Calculated properties

Compound, Symmetry, System, Functional, Remark, Result
Y-Pd-Al compound YPdAl2, Cmcm, -, DFT (r2SCAN), -, elastic stiffness C11 179 GPa; elastic stiffness C12 78.1 GPa; elastic stiffness C13 93.4 GPa; elastic stiffness C22 130 GPa; elastic stiffness C23 43.3 GPa; elastic stiffness C33 150 GPa
ordered Cs0.25Rb0.25K0.5Cl, P2/m, -, WC, -, mean atomic volume 34.4 Å^3/atom
lanthanum niobium vanadium oxide (LaNbVO6), C2, -, r²SCAN+U, -, magnetic moment at the V site 0.79 μ_B
CaMnF6, Fm-3m, -, SevenNet-0 (machine-learned potential), without LO-TO splitting, maximum zone-center phonon frequency (no LO-TO splitting) 613 cm-1
magnesium ruthenium arsenide (Mg2Ru2As), P4/mbm, -, DFT (r2SCAN), -, real part of the relative permittivity at 633 nm 13; dielectric loss factor ε″ at 633 nm wavelength 18
LuScSb2, P4/mmm, (110) surface, r²SCAN+rVV10, -, work function Φ 4.25 eV
W-Mo compound WMo2, P-3m1, -, DFT (r2SCAN), -, N(E_F) 0.49 per eV per atom
CuAl(S0.25Se0.75)2, I-42d, statistically disordered mixed crystal, hybrid DFT (HSE06), -, computed band-gap energy (incl. SOC) 2.45 eV; computed band gap bowing parameter 0.24 eV
La-Pt-In compound LaPtIn2, Cmcm, -, DFT (r2SCAN), -, imaginary part of the dielectric constant due to interband transitions at 0.5 eV 35; imaginary part of the dielectric constant due to interband transitions at 0.75 eV 32; imaginary part of the dielectric constant due to interband transitions at 1 eV 26; imaginary part of the dielectric constant due to interband transitions at 1.25 eV 27; imaginary part of the dielectric constant due to interband transitions at 1.5 eV 26; imaginary part of the dielectric constant due to interband transitions at 2 eV 24
Ta4AlGeC2, P-6m2, -, DFT (r2SCAN), -, bare intraband plasma frequency ħω_p 4.58 eV; unscreened plasma energy (minimum over polarisation directions) 2.10 eV; energy of the lowest-lying plasmon 21.52 eV; −ε_1/ε_2 at 633 nm 0.12; α_s (opaque sample) 43 %; T_vis of a 10 nm film 30 %
AgZn4Al, F-43m, -, DFT (r2SCAN), -, N(E_F) 0.23 per eV per atom
C15H20BrNO3, P21, -, r²SCAN+rVV10, -, nitrogen 2p occupation number per atom 3.1; mean energy of the filled nitrogen 2p states measured from the valence band edge -4.26 eV; bromine 4p occupation number per atom 5.0; mean energy of the filled bromine 4p states measured from the valence band edge -2.48 eV
amorphous Si0.85Y0.09Al0.06O1.023N0.601, -, -, r²SCAN+rVV10, a learned potential made the glass; this method failed its lab check; its conductivities tend to be low, 100 K thermal conductivity by the Allen-Feldman (AF) method 0.421 W m-1 K-1; 150 K thermal conductivity by the Allen-Feldman (AF) method 0.633 W m-1 K-1; 200 K thermal conductivity by the Allen-Feldman (AF) method 0.790 W m-1 K-1; 250 K thermal conductivity by the Allen-Feldman (AF) method 0.908 W m-1 K-1; 400 K thermal conductivity by the Allen-Feldman (AF) method 1.12 W m-1 K-1; 500 K thermal conductivity by the Allen-Feldman (AF) method 1.20 W m-1 K-1
barium calcium iridium oxide (Ba3CaIr2O9), P-3m1, -, DFT (r2SCAN), -, net magnetization 0.00 μ_B/atom
LaMgPd2Al, P4/nmm, -, DFT (r2SCAN), -, plasma frequency 4.35 eV; root-mean-square Fermi velocity 5.10 ×10⁵ m/s; ρ_0λ product 14.1 ×10⁻¹⁶ Ω m²; min. plasma freq. 4.03 eV; highest plasma frequency ω_p in any direction 4.50 eV; ρλ along the most favorable axis 12.4 ×10⁻¹⁶ Ω m²
lanthanum copper germanide (La2CuGe6), Amm2, -, DFT (r2SCAN), -, hyperbolic spectral bandwidth Δ(ħω) 0.00 eV; interband ε_2 averaged over 800–2500 nm 46